Simulation summary

trigonal TlGa<sub>2</sub>F<sub>9</sub> (space group No. 150)
functional: r2SCAN meta-GGA
distance to the next valence band: 0.00 eV